Computed values

According to HSE, CaYIr2 (P4/mmm) has a lowest optical phonon at the zone centre (negative if imaginary) of 102.3 cm⁻¹.
At the r²SCAN level, TaRhAu2 (Pmma) (remark: metallic, and in good metals electrons carry most of the heat) shows a bulk over shear modulus of 4.06, a longitudinal sound speed of 3.79 km/s, a transverse sound speed of 1.63 km/s, a mean sound speed of 1.84 km/s, a Debye temperature of 215 K and a minimum lattice thermal conductivity of 0.60 W/(m K).
According to r2SCAN+SOC, Hf3N4Ta (P-6m2, No. 187) has a volume of 11.3 Å³ per atom.
At the r2SCAN+U+rVV10 level, Cl4FeI3 (Imm2, No. 44) shows a field gradient Vzz (Fe) of 3.27 ×10²¹ V/m² and a field gradient's asymmetry (Fe) of 0.91.
According to r2SCAN+rVV10, AgBaS3Tb (C2/m, No. 12) (remark: 4f levels left out) has an energy above hull of 21 meV/atom and a density of 5.65 g/cm³.
At the r²SCAN level, ThSi2 (I41/amd) shows an electrons per atom (filled shells, Th 6d) of 2.8, a band centre from the Fermi level (filled shells, Th 6d) of -3.13 eV, an electrons per atom (filled shells, Th 5f) of 0.6, a band centre from the Fermi level (filled shells, Th 5f) of -1.42 eV, an electrons per atom (filled shells, Si 3p) of 2.7 and a band centre from the Fermi level (filled shells, Si 3p) of -4.03 eV.
At the r2SCAN+U level, Ba4Cu3O9Sn (Pm-3n, No. 223) shows a field gradient Vzz (Ba) of -11.3 ×10²¹ V/m², a field gradient's asymmetry (Ba) of 0.01, a quadrupole coupling size (Ba) of 64.5 MHz, a highest NQR line (Ba) of 32.2 MHz, a field gradient Vzz (Cu) of -3.66 ×10²¹ V/m² and a field gradient's asymmetry (Cu) of 0.22.
According to HSE, a film, in (110) orientation, of AlOs (about 11 Å thick, with Ru for the outermost Os) has a work function of 4.86 eV.